| compound | symmetry | case | method | remark | result | measured |
|---|---|---|---|---|---|---|
| Th₂GeSi₃ | Imm2, No. 44 | - | HSE | - | volumetric mass density 8.17 g cm⁻³; E_hull (compound itself excluded from the hull) 61 meV atom⁻¹ | - |
| ScCoPdGa | F-43m | - | r²SCAN + SOC | - | MAE density -0.61 MJ/m³; anisotropy energy E_ani -0.22 meV per magnetic atom | - |
| VCrNiPt | Pmmm, No. 47 | - | r²SCAN | - | d ln M/d ln V 2.18; inverse volume compressibility 178 GPa | - |
| CoSb(PO₄)₂ | P-1, No. 2 | - | r²SCAN+U | - | net spin moment 0.00 Bohr magnetons per atom | - |
| Be₂GeO₄ | R-3, No. 148 | - | HSE | - | calculated E_gap 6.22 eV | - |
| SrCaCd₄O₆ | C2, No. 5 | - | GGA-PBEsol | doubtful | total (electronic + ionic) dielectric constant 20.5 | - |
| BaLaGa₃O₇ | Cmm2, No. 35 | - | r²SCAN | - | maximum squared thickness-shear coupling factor 6.2 %; highest transverse thin-film piezoelectric coefficient e_31,f 0.55 C/m²; largest energy harvesting figure of merit e_31,f²/ε 2.7 GPa | - |
| Ag2InGaSe2Te2 | C2 | +3% biaxial strain in the (001) plane, other dimensions held | PET-OMAD-S+D3(BJ) (machine-learned potential) | - | lowest Γ-point phonon frequency excluding acoustic modes (imaginary reported as negative) 26.55 1/cm | - |
| CsLaS₂ | P6₃/mmc, No. 194 | - | HSE | - | calculated E_gap 3.42 eV | - |
| RbAmPS₄ | P2₁/m, No. 11 | - | r²SCAN+rVV10 shifted to the HSE06 gap | - | calculated onset energy in excess of the band gap E_g 0.24 eV; lowest photon energy with direct absorption coefficient α_dir ≥ 10 μm⁻¹ 2.20 eV; absorption coefficient at 589 nm from direct transitions 5.3 per μm; ideal solar conversion efficiency of a 0.5 micron thick PV cell without phonon-assisted absorption 24.6 % | - |
| Sc₉Te₂ | Cmc2₁, No. 36 | - | r²SCAN | - | electron count per formula unit in the interstitial region 0.36 | - |
| LiGaPo₂ | I-42d, No. 122 | - | r²SCAN shifted to the HSE06 gap + SOC | - | calculated onset energy in excess of the band gap E_g 0.15 eV; lowest photon energy with direct absorption coefficient α_dir ≥ 10 μm⁻¹ 1.62 eV; absorption coefficient at 589 nm from direct transitions 27 per μm; ideal solar conversion efficiency of a 0.5 micron thick PV cell without phonon-assisted absorption 18.3 % | - |
| dhcp Y | - | - | r²SCAN | - | modulus of rigidity (G) 24.3 GPa; elastic modulus 60.3 GPa; Poisson's ratio σ 0.24; volumetric mass density 4.39 g cm⁻³; inverse volume compressibility 38.9 GPa; universal anisotropy 0.12 | Y (hcp, P63/mmc): shear modulus = 25.4 GPa, Poisson's ratio = 0.265 (production-grade metal); Y (hexagonal, P63/mmc): Young's modulus = 63.5 GPa, density = 4475 kg/m³, bulk modulus = 41.2 GPa |
| UNi₄Al | F-43m, No. 216 | - | r²SCAN | - | modulus of rigidity (G) 70.5 GPa; elastic modulus 186 GPa; Poisson's ratio σ 0.32; volumetric mass density 10.3 g cm⁻³; inverse volume compressibility 174 GPa; universal anisotropy 0.18 | - |
| MgGeP₂O₈ | C2/m, No. 12 | - | B3PW91 | - | calculated E_gap 5.74 eV | - |
| Ag₂VO(P₂O₇) | P2₁/c, No. 14 | - | r²SCAN+U | - | effective density of states at the valence band edge at 300 K 2.8e+20 cm^-3; energy separation to the next valence band of the same spin 0.07 eV; magnitude of the VBM offset between spin channels 0.12 eV | - |
| AlTiGeF9 | F23 | - | r²SCAN | - | formation energy per atom -3.33 eV per atom | - |
| Li₃Pa₃VSe₈ | R-3m, No. 166 | - | r²SCAN | - | number of electrons in occupied 6d states per Pa atom 2.4; number of electrons in occupied 5f states per Pa atom 1.9; occupied Pa 5f band center relative to the Fermi level -1.04 eV; number of electrons in occupied 3d states per V atom 3.7; occupied V 3d band center relative to the Fermi level -1.61 eV; number of electrons in occupied 4p states per Se atom 4.6 | - |
| Y3Pt2Zn9 | Immm | - | r²SCAN | - | ħω_p 3.65 eV; r.m.s. Fermi speed 4.62 ×10⁵ m/s; ρ·λ 18.7 ×10⁻¹⁶ Ω m²; ħω_p,min 2.69 eV; largest principal plasma frequency 4.74 eV; product of resistivity and electron mean free path along the most favourable axis 11.7 ×10⁻¹⁶ Ω m² | - |
| Ba₃Ir₂Ga₄ | C2/m, No. 12 | - | r²SCAN | - | closest Ir–Ga contact distance 2.44 angstrom; closest Ba–Ir contact distance 3.28 angstrom; closest Ba–Ga contact distance 3.40 angstrom | - |
| MgCdZn₂Te₄ | I-42m, No. 121 | Zn vacancy, at the allowed chemical potentials that minimize its formation energy | r²SCAN+rVV10 with HSE06 band edges | further charges may be stable | E_f(q = +3, E_F = E_VBM) 2.09 eV; E_f(q = +2, E_F = E_VBM) 1.89 eV; E_f(q = 0, E_F = E_VBM) 1.98 eV; E_f(q = -1, E_F = E_VBM) 2.25 eV; E_f(q = -2, E_F = E_VBM) 3.11 eV | - |
| L12 HfAl₃ | - | spin-orbit: if heavy | Ziman's formula (on r²SCAN's electron-phonon coupling, with PBEsol's spin-orbit correction) | - | phonon-limited TCR at 300 K (r2SCAN, including any SOC correction) 0.385 % per K | - |
| Cu₂Hg₀.₇₅Mn₀.₂₅SiS₄ | Pmn2₁, No. 31 | configurationally random alloy | HSE | - | calculated E_gap 1.84 eV | - |
| MnGaSn₂S₅ | Cmc2₁, No. 36 | - | r²SCAN+rVV10 | - | modulus of rigidity (G) 17.5 GPa; elastic modulus 43.2 GPa; Poisson's ratio σ 0.24; volumetric mass density 4.43 g cm⁻³; inverse volume compressibility 19.7 GPa; universal anisotropy 2.0 | - |